LaTiO3 (R-3c) by r²SCAN+U => shear modulus 69.3 GPa, Young's modulus 184 GPa, Poisson ratio 0.33, density 6.23 g/cm³, hydrostatic bulk modulus 177 GPa, universal anisotropy index 0.45
PSbSc2 (No. 12) by SOGGA11 => density of states within about 0.4 eV of the Fermi level 0.269 states/eV per atom
CuPd2Sc3 (No. 123) by SG4 => lowest optical phonon at the zone centre (negative if imaginary) 86.31 cm⁻¹
AtFK2 (No. 129) by r²SCAN+rVV10 => hole mass (in the ab plane) 1.5 m_e, hole mass (along c) 25 m_e
CdO2Zn (No. 115) by r²SCAN with spin–orbit coupling (remark: The undoped crystal's own electrons and holes change the coefficient by 10 μV/K or more up to 10¹⁹ per cm³ at 600 K and up to 10²⁰ at 900 K, and the second set's often at heavier doping and lower temperature too. Those values, of which some even have their sign reversed, hang on the gap, and on giving electrons and holes the same relaxation time. r2SCAN usually makes a gap too narrow. HSE06 gives these bands a gap of 1.44 eV) => undoped Seebeck coefficient (300 K) -497 μV/K, undoped Seebeck coefficient (600 K) -237 μV/K, undoped Seebeck coefficient (900 K) -158 μV/K
La6Mg2NO (No. 225) by r²SCAN+rVV10 => interband ε2 (3 eV) 5.5, interband ε2 (5 eV) 3.9
film of orthorhombic SrHfO3 (010) on cubic SrTiO3 (100) by r²SCAN+rVV10 => work of separation 3.04 J/m², shortest distance across 1.95 Å, interface dipole -2.71 eV
SrBi3 (Immm) by r²SCAN+rVV10 => permittivity at 633 nm (ε1) -11, permittivity at 633 nm (ε2) 25